{"compound": "tetragonal Hf2 In1 Pt2 Sb1", "space_group": "I-42d", "system": "(101)-oriented surface, HfSb-terminated, with Pt beneath, from the bulk band edges", "method": "r2SCAN meta-GGA", "E_vac − E_VBM [eV]": 4.30}